formula	symmetry	theory	shear modulus of elasticity [GPa]	modulus of elasticity [GPa]	Poisson's ratio (μ)	mass density [g/cc]	incompressibility K [GPa]	universal anisotropy index (5G_V/G<sub>R</sub> + K<sub>V</sub>/K<sub>R</sub> − 6)
monoclinic Ba<sub>6</sub>Ga<sub>3</sub>O	P2<sub>1</sub>	r2SCAN	7.3	19.1	0.31	4.46	16.1	1.5
orthorhombic EuNi<sub>2</sub>Ga<sub>3</sub>	Cmcm	r2SCAN	50.9	131	0.28	8.06	98.1	0.32